{"compound": "Mg2CdHg4S7", "space_group": "R3m, No. 160", "system": "+0.5% biaxial strain in the (0001) plane", "method": "PET-MAD-S 1.6+D3(BJ) (machine-learned potential)", "lowest optical phonon at the zone centre (negative if imaginary) [cm⁻¹]": 15.78}
{"compound": "Tl2AgBr3Cl", "space_group": "Amm2", "method": "r2SCAN+rVV10 shifted to the HSE06 gap", "refractive index at 589 nm (along a)": 2.06, "refractive index at 589 nm (along b)": 2.20, "refractive index at 589 nm (along c)": 2.20}
{"compound": "CuSiAsS", "space_group": "R3m, No. 160", "method": "LDA", "remark": "doubtful: it includes the strain energy of another functional's geometry", "formation energy [eV/atom]": -0.33}
{"compound": "Ba4PI4Br", "space_group": "C2/m, No. 12", "system": "+1.6% biaxial strain in the (100) plane", "method": "r²SCAN", "lowest optical phonon at the zone centre (negative if imaginary) [cm⁻¹]": 18.47, "mean electronic relative permittivity": 3.700, "long-wavelength refractive index (mean over directions)": 1.924}
{"compound": "RhGe2", "space_group": "C2/m, No. 12", "method": "r²SCAN", "formation energy [eV/atom]": -0.30}
{"compound": "Zr3TiO8", "space_group": "P-43m", "method": "GW (G0W0 from PBEsol)", "computed smallest direct gap [eV]": 5.397}
{"compound": "rhombohedral RbHoO2 (10-11)/tetragonal BaTiO3 (110) interface, coincidence cell 2", "method": "r2SCAN+rVV10", "work of separation [J/m²]": 1.01, "shortest distance across [Å]": 1.84, "interface dipole [eV]": -3.17}
{"compound": "Ba2InTeS5", "space_group": "Cmc21, No. 36", "method": "r2SCAN+rVV10", "density [g/cm³]": 4.60}
{"compound": "Lu2MnMo2O12", "space_group": "Pbcn, No. 60", "method": "r²SCAN", "shear modulus [GPa]": 19, "Young's modulus [GPa]": 44}
{"compound": "FeCo5", "space_group": "P4/mmm, No. 123", "method": "r²SCAN", "magnetisation [T]": 2.10, "spin polarisation at Fermi level [%]": -59}
{"compound": "LaNb11WO29", "space_group": "Cm, No. 8", "system": "(001) surface plane", "method": "r²SCAN", "surface energy [J/m2]": 0.68}
{"compound": "ordered MoTe0.5Se1.5", "space_group": "P3m1, No. 156", "system": "at 300 K", "method": "r2SCAN+rVV10", "lattice thermal conductivity [W/(m K)]": 26, "isotopically pure lattice thermal conductivity [W/(m K)]": 28, "lattice thermal conductivity in 100 nm grains [W/(m K)]": 12, "lattice thermal diffusivity [mm²/s]": 15, "isochoric heat capacity [MJ/(m³ K)]": 1.76, "heat capacity weighted anharmonic linewidth percent of frequency": 0.34}